Calculated properties

r2SCAN meta-GGA gives the (110) cubic AlAs surface (12.1 Å slab) a surface electron affinity χ of 4.24 eV. As measured, AlAs (zincblende, F-43m) has a surface electron affinity of 3.5 eV (298 K).

HSE06 hybrid DFT predicts that the (010) surface of AlNbO4 (C2/c) (15.1 Å film) has a surface electron affinity χ of 3.75 eV.